Task: estimate the r²SCAN result for lithium platinum indium oxide (LiPtInO4) (space group Imma, no. 74).
Answer: closest Li–O contact distance 1.94 angstrom, closest Pt–O contact distance 2.03 angstrom and closest In–O contact distance 2.16 angstrom

Q: What does r2SCAN+rVV10 give for the (102) surface of Bi2OSe2 (space group P4/nmm, no. 129) (Bi-terminated, with Bi and O beneath)?
A: The specific surface energy is 0.63 J/m2.

Task: estimate the r2SCAN+rVV10 result for NbTe3 (space group P21/m).
Answer: mean Bader atomic volume of niobium 15.4 Å3 and mean Bader atomic volume of tellurium 31.3 Å3

Q: What does GGA-PBEsol give for intermetallic Hf2FeCu (space group P4/mmm, no. 123)?
A: The a is 3.109 angstrom, the cell parameter along the c axis is 6.472 angstrom, the volumetric mass density is 12.64 g/cm³, the mean NN distance is 2.711 angstrom and the separation of the closest pair of atoms is 2.692 angstrom.

Task: estimate the r2SCAN+rVV10 with HSE06 band edges result for SnO2(100) (P42/mnm) covered by RbLaO2(10-14) (R-3m).
Answer: valence band lineup (RbLaO2 measured from SnO2) 2.49 eV and conduction band lineup (RbLaO2 measured from SnO2) 4.38 eV

Task: estimate the r²SCAN result for the (011) surface of intermetallic VCr2Ga (space group Ama2, no. 40) (terminated by half a plane of V, with VCrGa beneath and, on the other side, terminated by half a plane of V, with Cr2Ga beneath).
Answer: surface energy γ̄ (mean of top and bottom surfaces) 2.01 J/m2 and mean direction-averaged surface stress (tensile positive) 1.2 N/m

Task: estimate the r²SCAN result for Ba4SrCo2N4 (space group P21/c).
Answer: largest atomic magnetic moment 1.58 μB, volume magnetization μ0M 0.18 T and energy of the lowest non-ferromagnetic order relative to the ferromagnetic state 4 meV per magnetic atom

Task: estimate the r2SCAN+rVV10 result for SnSeS (space group P63mc) (at 300 K).
Answer: third-order force as a percentage of the second-order force for classical thermal displacements 16, percentage of the inverse lifetime of heat-carrying phonons due to four-phonon collisions 5 and Wigner coherence term as a percentage of total κL 1

Q: What does r²SCAN give for the (010) surface of yttrium cobalt silicide (Y2Co3Si5) (space group Ibam, no. 72) (Si-terminated, with YCo beneath)?
A: The local moment on the cobalt atoms nearest the surface is 0.13 μB.

Q: What does r²SCAN give for a neutral Pt-on-Sn antisite (9-fold site) in BaPtSn3 (space group I4mm) (25-atom cell)?
A: The electronic density of states near the Fermi level (within about 0.4 eV) is 0.365 states/eV per atom.

Task: estimate the r2SCAN+rVV10 shifted to the HSE06 gap result for LiAg2SbSe4 (space group I-4, no. 82).
Answer: calculated absorption onset relative to the band gap 0.09 eV, photon energy at which the direct absorption coefficient reaches 10 μm⁻¹ 1.85 eV, 589 nm absorption coefficient due to k-conserving transitions 37 per μm and ideal solar cell efficiency for a 0.5 μm thick absorber with direct absorption only 30.8 %

Q: What does r²SCAN give for Al substituting for Sn in MnSn2SbO8 (space group Cmmm, no. 65) (1/4 substitution)?
A: The electronic density of states near the Fermi level (within about 0.4 eV) is 0.070 states/eV per atom, the spin polarization P close to the Fermi level is 90.82 %, the total spin moment per cell is 7 μB and the largest atomic spin magnetic moment is 3.434 μB.

Q: What does r2SCAN+rVV10 give for an excess electron self-trapped as a small polaron in silver zinc gallium telluride (AgZnGaTe3) (space group Cm, no. 8) (remark: no self-trapped carrier was found)?
A: The trapping energy E_trap is 0.00 eV.

Task: estimate the r²SCAN result for intermetallic Ti4ZnAl11 (space group P4mm, no. 99).
Answer: number of 3d electrons per titanium atom in filled states 3.2, occupied Ti 3d band centre relative to EF -1.73 eV, number of 3d electrons per zinc atom in filled states 9.9, occupied Zn 3d band centre relative to EF -7.53 eV, number of 3p electrons per aluminum atom in filled states 2.3 and occupied Al 3p band centre relative to EF -3.84 eV

Q: What does r²SCAN give for zirconium tantalum boride (ZrTa2B6) (space group P6/mmm, no. 191)?
A: The reflectance at 450 nm is 48 %, the reflectance at 550 nm is 62 %, the reflectance at 633 nm is 67 % and the reflectance at 650 nm is 68 %.

Task: estimate the r²SCAN result for scandium rhodium silicide (Sc2Rh3Si) (space group R-3m, no. 166).
Answer: heat of formation -1.02 eV/atom

Task: estimate the r²SCAN result for barium ruthenium nitride (Ba2RuN3) (space group Cmce, no. 64).
Answer: Drude plasma energy ħΩ_p 1.41 eV, √⟨v_F²⟩ 1.78 ×10⁵ m/s, interconnect figure of merit ρλ 48.3 ×10⁻¹⁶ Ω m², plasma frequency along the direction where it is lowest 0.91 eV, largest principal plasma frequency 1.95 eV and resistivity–mean free path product along the best axis 28.1 ×10⁻¹⁶ Ω m²

Q: What does r²SCAN give for intermetallic AgAu12Zn3 (space group P4/mmm, no. 123)?
A: The density of states at the Fermi energy including spin-orbit interaction is 0.32 per eV per atom.

Task: estimate the r²SCAN result for In4Al3P6Sb (space group Cm, no. 8).
Answer: CBM effective mass 0.13 m_e

Task: estimate the r2SCAN+rVV10 shifted to the HSE06 gap result for Fr2KYAt6 (space group Fm-3m).
Answer: photon energy at which the direct absorption coefficient reaches 10 μm⁻¹ 3.93 eV, 589 nm absorption coefficient due to k-conserving transitions 0.00 per μm and ideal solar cell efficiency for a 0.5 μm thick absorber with direct absorption only 0.4 %

Q: What does r²SCAN give for intermetallic Lu3Cu3Ga8 (space group Immm, no. 71)?
A: The interband ε2 at 3 eV is 21 and the interband ε2 at 5 eV is 7.9.

Q: What does r²SCAN give for TaP (space group P-6m2)?
A: The heat of formation is -1.01 eV/atom.

Task: estimate the r²SCAN result for LaRu2Ge2B (space group P4/mmm, no. 123).
Answer: magnitude of the Ru quadrupole coupling constant 52.3 MHz, highest Ru NQR frequency 15.6 MHz, main component Vzz of the EFG tensor at Ge 6.69 ×10²¹ V/m², (Vxx − Vyy)/Vzz at the Ge site 0.00, magnitude of the Ge quadrupole coupling constant 31.7 MHz and highest Ge NQR frequency 5.28 MHz

Task: estimate the r²SCAN result for magnesium ruthenium germanide (MgRuGe) (space group Pnma, no. 62).
Answer: interband ε2 at 3 eV 14 and interband ε2 at 5 eV 7.8

Q: What does GGA-PBEsol give for As substituting for Se (next to 1 Hf and 2 Ti) in a sheet of hafnium titanium vanadium selenide (Hf2Ti2VSe10) (dopant: As, 5%) (remark: doubtful: the cells may differ in a second way, such as a distortion that only some of them made, so their differences needn't come from the stated change)?
A: The spin polarization P close to the Fermi level is 12.00 %, the total spin moment per cell is 0.784 μB and the largest atomic spin magnetic moment is 0.676 μB.

Q: What does spin-polarised G0W0@HSE06 (with r2SCAN+U's spin-orbit coupling added) give for Ag2MnCO2F6 (space group C2/m, no. 12) (start: HSE06)?
A: The QP band gap Eg (G0W0/HSE06, with SOC) is 4.82 eV, the splitting between majority- and minority-spin CBMs (HSE06-based G0W0, SOC included) is 0.55 eV and the onset of unoccupied d states measured from EC (G0W0+SOC, HSE06 starting point) is 0.00 eV.

Q: What does HSE06 with spin-orbit coupling give for BaCa2Sb2 (space group P-3m1)?
A: The calculated electronic band gap is 1.62 eV.

Q: What does GW (G0W0@r2SCAN) give for ZnGaON (space group Pca21, no. 29)?
A: The calculated lowest direct bandgap is 3.01 eV, the quasiparticle weight at the valence band maximum is 0.78, the quasi-particle pole strength at the conduction band bottom is 0.82, the calculated SOC-corrected band gap is 3.01 eV and the calculated minimum direct band gap with spin-orbit coupling is 3.01 eV.

Q: What does r2SCAN+rVV10 give for CuMg2GaS4 (space group Pmn21)?
A: The heat of formation is -1.16 eV/atom.

Q: What does GGA-PBEsol give for B8 BaO?
A: The calculated electronic band gap is 2.44 eV.
In the lab, BaO (rocksalt, Fm-3m) shows a band gap of 4.0 eV.

Q: What does r2SCANh give for pseudocubic Si3P4 (space group P-43m, no. 215)?
A: The calculated electronic band gap is 1.09 eV.

Q: What does GGA-PBEsol give for intermetallic FeIr4In3 (space group P4/mmm, no. 123) (+1.2% equibiaxial strain in (001))?
A: The net spin moment is 0.53 μ_B/atom.